Calculated properties

crystal	space group	system	experiment	functional	remark	result
Rb2AgLuF6	Fm-3m	-	-	PBEsol	-	compression modulus 47 GPa
AgCu3Cr8Se16	R3m	-	-	r2SCAN	-	minimum Cu–Se interatomic distance 2.37 Å; minimum Cr–Se interatomic distance 2.50 Å; minimum Ag–Se interatomic distance 2.52 Å
BaPuO4(OH)·H2O	P-1	-	-	r²SCAN+U	-	atomic volume 12.9 Å3/atom
monoclinic hafnium(IV) oxide	-	N–Nb complex (N_i–Nb_Hf)	-	r2SCAN	Nb_Hf–N_i can rearrange into a lower defect	E(3+/4+) - E_VBM 0.33 eV; E(2+/3+) - E_VBM 0.81 eV; E(0/2+) - E_VBM 1.42 eV
Li17Ag3Sn6	P31m	-	-	r2SCAN	-	Im ε_inter at ħω = 0.5 eV 16; Im ε_inter at ħω = 0.75 eV 10; Im ε_inter at ħω = 1 eV 4.6; Im ε_inter at ħω = 1.25 eV 5.0; Im ε_inter at ħω = 1.5 eV 6.6; Im ε_inter at ħω = 2 eV 12
ScInS2	R-3m	-	-	HSE06	-	clamped-ion dielectric permittivity ε(∞) 8.71; refractive index n 2.95; birefringence 0.171; reflectance in the transparent region below the gap 0.244; electronic polarisability 15.6 Å³ per formula unit
Sr2PtZn4Ge3	P-4m2	-	-	r2SCAN	-	absorption cross section per unit volume of a small sphere in water from 400 to 700 nm 13 μm²/μm³; absorption cross section per unit volume of a small sphere in water from 700 to 1350 nm 7.4 μm²/μm³
FeNi	I4_1/amd	-	-	r2SCAN	-	Fe 3d partial density of states at the Fermi level per eV per Fe atom 0.94; Ni 3d partial density of states at the Fermi level per eV per Ni atom 0.50
Ti6IrN	P-1	-	-	r2SCAN	-	Im ε_inter at ħω = 0.5 eV 57; Im ε_inter at ħω = 0.75 eV 37; Im ε_inter at ħω = 1 eV 35; Im ε_inter at ħω = 1.25 eV 34; Im ε_inter at ħω = 1.5 eV 31; Im ε_inter at ħω = 2 eV 26
Ta4GaC3	P63/mmc	(20-21) surface	-	r2SCAN	-	γ_surf 2.51 J/m2
Sc4Zn	I4/mmm	-	-	r2SCAN	-	real permittivity ε′ at 633 nm -0.15; imaginary part of the relative permittivity at 633 nm 13
V2ZnCu	P4mm	on the lattice of V2AuCu	-	r2SCAN	-	ρλ figure of merit for basal-plane transport 5.971 10⁻¹⁶ Ω m²; ρλ product along [001] 23.84 10⁻¹⁶ Ω m²
KVP2S7	C2	-	-	HSE06	-	calculated E_g 2.44 eV
NaSnAlF6	P1	-	-	SG4	doubtful	average electron effective mass 0.80 m0
BCl3 (boron(III) chloride)	P6_3/m	at 1 GPa	-	HSE06+D3	-	calculated minimum direct band gap 6.400 eV
HfV3P2	I4mm	-	-	PBEsol+DMFT	-	largest screened d-shell local moment in the paramagnetic phase 0.563 μB; maximum short-time (τ = 0) d-shell moment 1.971 μB; quasiparticle mass enhancement 1.324
YZr4O9 (120) surface	P1	-	-	r2SCAN	may be polar	γ_surf 1.02 J/m2
Sc2TiO5	Cmc2_1	-	-	r²SCAN+U	-	crystallographic density D_x 3.62 g cm⁻³
WO3 (tungstia)	P2_12_12_1	-	-	r2SCAN	-	maximum Pockels coefficient r_max 0.46 pm/V; maximum n³r 6.25 pm/V; largest n³r divided by the dielectric constant along the field 0.61 pm/V
coesite (silicon(IV) oxide)	C2/c	+2.4% biaxial strain in the (100) plane	unstrained SiO2 (coesite, C2/c): refractive index 1.59 (mean of principal indices); unstrained SiO2 (phase not stated): electronic permittivity 2.3 (from n squared)	r²SCAN+D3(BJ)	-	average high-frequency dielectric constant 2.509; n_∞ (orientational average) 1.584
Rb2Se3	Cmc2_1	-	-	r²SCAN+rVV10	-	Rb a-axis RMS displacement at 298 K 0.168 Å; r.m.s. amplitude of vibration of rubidium parallel to the b axis at 298 K 0.149 Å; √⟨u_c²⟩ of Rb at 298 K 0.162 Å; Se a-axis RMS displacement at 298 K 0.142 Å; r.m.s. amplitude of vibration of selenium parallel to the b axis at 298 K 0.152 Å; √⟨u_c²⟩ of Se at 298 K 0.154 Å
Sr3TiGe2O9	P-3m1	-	-	HSE06	-	magnetic moment per atom 0.00 Bohr magnetons per atom
Mg3Zr2Ga3	Pmmm	-	-	r2SCAN	-	occupation n_4d per Zr atom 3.6; occupied Zr 4d band center relative to the Fermi level -1.82 eV; occupation n_4s per Ga atom 1.3; occupied Ga 4s band center relative to the Fermi level -6.55 eV; occupation n_4p per Ga atom 2.6; occupied Ga 4p band center relative to the Fermi level -2.72 eV
Sr2LaFe3O9	P-3m1	-	Sr2LaFe3O9 (phase not stated): ordered moment 2.8 μB (for Fe, Fe5+ site, charge-ordered state, approximate, neutron diffraction)	HSE06	-	maximum spin magnetic moment on a single atom 3.894 μB
SrLaMg2	P4/mmm	-	-	r2SCAN	-	electric field gradient V_zz at Sr 2.73 ×10²¹ V/m²; η_Q(Sr) 0.00; absolute value of the nuclear quadrupole coupling constant of strontium 20.1 MHz; frequency of the uppermost Sr NQR line 3.36 MHz; electric field gradient V_zz at La -3.05 ×10²¹ V/m²; η_Q(La) 0.00
IrPd2Al2Pb	P4/mmm	-	-	r2SCAN	-	ΔH_f -0.68 eV/atom
Hf8BC3N4	R-3m	-	-	PBEsol	-	atomic volume 12.0 Å3/atom
C36H22F10	P-1	-	-	r²SCAN+rVV10	-	mean Bader charge on carbon atoms 0.15 e; mean Bader charge on hydrogen atoms 0.05 e; mean Bader charge on fluorine atoms -0.67 e
NbTe2 (niobium(IV) telluride)	Fmm2	-	-	r²SCAN+rVV10	-	mean atoms-in-molecules (AIM) basin volume for Nb 16.0 Å³; mean atoms-in-molecules (AIM) basin volume for Te 34.1 Å³
BiIn3Sb2Te9	Cm	ultrathin sheet, 1 layer	-	rVV10	-	cleaving energy 0.43 J/m2
PbTiO3	C2/c	interstitial H, in the growth that favours it most	-	r²SCAN with HSE06 band edges	-	formation energy with the Fermi level at midgap 0.11 eV
YGeS3	P2_1/c	-	-	r2SCAN	-	ΔH_f -1.32 eV/atom